Calculated properties

compound	theory	remark	n-type Schottky barrier height [eV]	p-type Schottky barrier height [eV]
hexagonal NiSb(0001) on monoclinic LaNbO4(22-1)	r2SCAN+rVV10 with HSE06 band edges	this method failed a lab check: a barrier's change between two metals on one substrate	1.14	4.12